Simulation summary

r²SCAN+rVV10 with HSE06 band edges predicts that 1L-ZrS$_{2}$ in contact with ZrSiTe (remark: this method failed a lab check: a barrier's change between two contacts, against spectra) has an n-type Schottky barrier height of 0.282 eV and a p-type Schottky barrier height of 1.70 eV.
r²SCAN+U gives NiPtF6 [P-31c] an electron effective mass of 3.50 m_e.
DFT-r2SCAN predicts that Ca$_{3}$Cl$_{2}$O$_{4}$Si [No. 14] has a computed energy band gap of 5.5 eV.
HISS+SOC predicts that Au$_{4}$Mg$_{3}$Nb [No. 123] has a computed energy band gap of 0.0 eV.
DFT-r2SCAN predicts that ordered MgSnP$_{1.5}$As$_{0.5}$ [No. 5] has an electron effective mass of 0.15 m_e.
TASK gives ordered Al$_{0.5}$Ga$_{0.5}$S [No. 8] a harmonic average of the effective mass of holes over crystal directions of 0.809 m_e.
DFT-r2SCAN predicts that CdCo$_{3}$N [No. 221] has an abs. cross section per particle volume (small sphere in water, 400–700 nm) of 16 μm²/μm³ and an abs. cross section per particle volume (small sphere in water, 700–1350 nm) of 4.8 μm²/μm³.
r²SCAN+U predicts that F$_{6}$FeSnTl$_{2}$ [No. 59] has a mean Fe spin moment together with the spin it induces in its surroundings of 4 μB.
DFT-r2SCAN gives CaLa2Ag [Immm] a cell volume per atom of 32 A^3/atom.
r²SCAN+rVV10 predicts that C$_{9}$H$_{20}$N$_{4}$ [No. 36] has a shortest H–N distance of 1.04 angstrom, a shortest C–H distance of 1.09 angstrom, a shortest N–N distance of 1.18 angstrom and a shortest C–N distance of 1.52 angstrom.
r²SCAN+U gives HfMoO$_{6}$Ta [No. 163] a mean vibrational wavenumber of the Hf sublattice of 155 cm-1, a mean vibrational wavenumber of the Ta sublattice of 178 cm-1, a mean vibrational wavenumber of the Mo sublattice of 210 cm-1 and a mean vibrational wavenumber of the O sublattice of 460 cm-1.
DFT-r2SCAN gives EuPtSn [No. 62] a volume scaling exponent of the magnetic moment of 0.04 and a bulk modulus of elasticity of 87.4 GPa.
DFT-PBEsol predicts that β-tin(II) telluride (-2.25% strain along [001], no Poisson relaxation) has a wavenumber of the lowest-lying optical phonon at the Brillouin zone centre (negative if imaginary) of 32.66 cm-1.
DFT-r2SCAN gives a (2 1 0)-oriented ordered Ga$_{0.2}$Al$_{0.8}$As surface [No. 82] a surface formation energy of 0.8 J/m².
DFT-HSE06 predicts that Cd$_{7}$GaMg [No. 42] has a computed energy band gap of 0.0 eV.
DFT-r2SCAN predicts that BaIn$_{6}$Pd$_{4}$ [No. 187] has a bandwidth of hyperbolic dispersion of 0.00 eV and an average interband dielectric loss factor ε″ over the 800–2500 nm band of 51.
DFT-r2SCAN gives Ag$_{2}$F$_{8}$ScSr [No. 2] a density-of-states mass of conduction electrons of 5.2 m_e, a CB effective density of states at 300 K of 2.9e+20 cm⁻³, a CB1–CB2 separation within the CBM spin channel of 4.02 eV, an effective mass of holes of 5.6 m_e, a hole DOS mass m$_{dh}$ of 8.8 m_e and an effective density of states at the valence band edge at 300 K of 6.5e+20 cm⁻³.
DFT-PBEsol predicts that CrB-type zirconium monosilicide (+3% equibiaxial strain in (010), other strain components zero) has a wavenumber of the lowest-lying optical phonon at the Brillouin zone centre (negative if imaginary) of 139.8 cm-1.
DFT-r2SCAN predicts that cubic Ba2YbSbO6 [Fm-3m] has a magnitude of C$_{Q}$(Sb) of 1.14 MHz, a position of the highest-frequency peak in the antimony NQR spectrum of 0.343 MHz, an electric field gradient (EFG) V$_{zz}$ at oxygen nuclei of 7.11 ×10²¹ V/m², an asymmetry parameter of the electric field gradient at O of 0.04, a magnitude of C$_{Q}$(O) of 4.40 MHz and a position of the highest-frequency peak in the oxygen NQR spectrum of 1.32 MHz.
r²SCAN+U gives K2RaU2O7 [I4/mmm] a convex hull distance ΔE$_{hull}$ of 0.0 meV/atom and a crystallographic density D$_{x}$ of 6.90 g/cm³.
GFN1-xTB (tight binding) predicts that Mo$_{2}$Se$_{8}$SnZr [No. 10] (under 4 GPa pressure) has a cell volume per atom of 19 A^3/atom.
DFT-r2SCAN gives InPd$_{2}$Zr$_{2}$ [No. 127] a plasma frequency of 3.50 eV, an RMS Fermi velocity of 4.14 ×10⁵ m/s, a ρ$_{0}$ × λ of 17.4 ×10⁻¹⁶ Ω m², a ħω_p,min of 2.43 eV, a largest principal plasma frequency of 4.99 eV and a ρλ along the most favorable axis of 9.00 ×10⁻¹⁶ Ω m².
DFT-HSE06 predicts that hexagonal antiperovskite Ba3NSb [P63/mmc] has a computed E$_{g}$^dir of 1.501 eV.
DFT-PBEsol gives ordered Mg$_{0.75}$Hg$_{0.25}$TiN$_{2}$ [No. 1] a computed E$_{g}$^dir of 2.188 eV.